Formula & Space group & System & Functional & Hole DOS effective mass (G0W0) [m₀] \\
\hline
Mg2InSbTe2 & P3m1 & start: r²SCAN, carriers: holes & G0W0@r2SCAN, with spin-orbit coupling where it matters, at 300 K & 0.52 \\
PbMgSc4S8 & F-43m & start: r²SCAN, carriers: holes & G0W0@r2SCAN, with spin-orbit coupling where it matters, at 300 K & 1.93 \\